RaAg₂SiS₄ (I222); DFT-PBEsol; conventional cell volume (Z = 2): 368.8 Å³
Hf₂TiIrO₈ (C2/m); DFT-r2SCAN; conventional cell volume (Z = 2): 278.3 Å³
ZnSc₂ZrN₄ (I4̄); DFT-r2SCAN; unit-cell volume (16 atoms): 225.4 Å³
ThTe (Fm-3m); DFT-PBE; unit cell volume: 251.9 Å³; number of atoms in the cell: 8
Hf₃Al₃C₅ (P6₃/mmc); DFT-PBEsol; unit-cell volume: 259.8 Å³; number of formula units Z: 2; volume per atom: 11.81 Å³
CsLi2Cl3 (Immm); SevenNet-0+D3(BJ) (machine-learned potential) (remark: doubtful: it relaxed to a cell whose proportions differ from the given one's by over 8%); unit cell volume: 285.6 Å³; number of formula units Z: 2
NbTa₂C₂ (R3̄m); r2SCAN+SOC; conventional cell volume (hexagonal axes, Z = 3): 191.8 Å³
NiAuIn (Imma); WC; conventional cell volume (12 atoms): 217.7 Å³
Ac₂CuFeO₆ (I4/m); r2SCAN+U; unit cell volume (20 atoms): 246.4 Å³; volume per atom: 12.32 Å³
CrOs3 (Pmmn); DFT-PBEsol; conventional cell volume: 106.4 Å³; number of formula units Z: 2
AgHg₂InS₄ (I4̄2m); mBEEF; cell volume (Z = 2): 409.9 Å³
Ge₃C (P3̄m1); TPSS; unit-cell volume: 145.4 Å³; number of formula units Z: 2
Sr₂Pd₂Sn (C2/c); DFT-r2SCAN; unit cell volume (Z = 4): 511.0 Å³
Sr₃TiO₅ (I4/mcm); DFT-r2SCAN; unit-cell volume: 544.7 Å³; number of atoms in the cell: 36; volume per atom: 15.13 Å³
Cu₂InAlSe₄ (C2); DFT-PBEsol; unit cell volume: 363.2 Å³; number of formula units Z: 2
KMnCrSe₂ (I4̄m2); DFT-HSE06; volume of the conventional unit cell (Z = 2): 247.2 Å³
RbBTiO₄ (F4̄3m); DFT-r2SCAN; cell volume: 432.1 Å³; number of atoms in the cell: 28
Ta₄AlGeC₂ (P6̄m2); DFT-r2SCAN; unit-cell volume: 113.7 Å³; number of formula units Z: 1
krypton (Kr) (Pm3̄n); HSE06+D3; cell volume: 462.7 Å³; number of atoms in the cell: 8; volume per atom: 57.84 Å³
AgSe (F-43m); DFT (LDA); unit cell volume: 192.4 Å³; number of formula units Z: 4; volume per atom: 24.05 Å³
Cs4Mn3SnBr12 (Im-3m); r2SCAN+U+rVV10; conventional cell volume (40 atoms): 1314 Å³
Ca2Ge3O8 (C2/m); DFT-r2SCAN; unit cell volume: 302.6 Å³; number of atoms in the cell: 26
Ta₅WRu₆ (Immm); HSEsol; conventional cell volume: 363.9 Å³; number of formula units Z: 2
IrPt2Cu3 (Pmmm); HSE12s; cell volume: 80.96 Å³; number of atoms in the cell: 6